{"compound": "Pb7S5Se2", "space_group": "R-3m", "method": "B3LYP+SOC", "volume of the unit cell (hexagonal axes, Z = 3) [Å³]": 1210, "volume per atom [Å³]": 28.82}
{"compound": "Pb₃Si₂C₃", "space_group": "No. 156", "method": "rev-vdW-DF2", "volume of the unit cell [Å³]": 142.7, "number of atoms in the cell": 8}